First-principles data

formula, symmetry, theory, remark, result
tetragonal AlInAs2(001) [zincblende (100)] covered by B2 YbIn(100), -, r2SCAN+rVV10 with HSE06 band edges, this method failed a lab check: a barrier's change between two metals on one substrate, electron barrier 0.34 eV; hole barrier 1.06 eV
Ac2NiScO6, "C2/m, no. 12", r2SCAN+U, -, "electrons per atom (filled shells, Ni 3d) 8.0; band centre from the valence band top (filled shells, Ni 3d) -3.39 eV; electrons per atom (filled shells, Sc 3d) 1.2; band centre from the valence band top (filled shells, Sc 3d) -2.91 eV; electrons per atom (filled shells, Ac 6d) 1.0; band centre from the valence band top (filled shells, Ac 6d) -2.75 eV"
beta-MgSO4, -, r²SCAN, -, "rms displacement at 298 K (Mg, a) 0.098 Å; rms displacement at 298 K (Mg, b) 0.093 Å; rms displacement at 298 K (Mg, c) 0.102 Å; rms displacement at 298 K (S, a) 0.065 Å; rms displacement at 298 K (S, b) 0.075 Å; rms displacement at 298 K (S, c) 0.068 Å"
Gd(SO4)F, "Pnma, no. 62", r2SCAN and HSE06, -, strongest infrared line 1000 cm-1; strongest infrared line's intensity 1222 km/mol; total infrared intensity 4972 km/mol; highest polar longitudinal frequency 1283 cm-1
CuGaAlO4, P4122, r²SCAN, without LO-TO splitting, top optical phonon 770 cm⁻¹
Pb(111) coating on B-terminated aluminium diboride-type AlB2(10−14), -, r2SCAN+rVV10, -, work of separation 1.18 J/m²; work of adhesion (at most twice the metal's surface energy) 0.93 J/m²; contact angle 0 degrees; spacing 2.07 Å
LaRhIrSb2, "P4/nmm, no. 129", r²SCAN, -, "sizes of spin moments (with spin-orbit coupling, Rh) 0.38 μB"
Na3Bi3USe8, "R-3m, no. 166", r2SCAN+rVV10, -, energy of formation -0.97 eV per atom